Calculated properties

Cu2MgSnTe4 (110) (I-4, no. 82) (terminated by Te over CuSn) was studied in r2SCAN+rVV10, where its work function equals 5.1 eV. Within DFT (r2SCAN), UCoGa5 (001) (P4/mmm, no. 123) (terminated by 2 Ga over Co) is found to have a work function of 4.0 eV. The (110) surface of HfZr5Ru4 (P4/mmm) (9.1 Å film) was studied in TASK, where its work function equals 3.8 eV. Ni2AlSi (10-12) (P63/mmc, no. 194) (no spin) was studied in DFT (r2SCAN), where its work function equals 4.5 eV.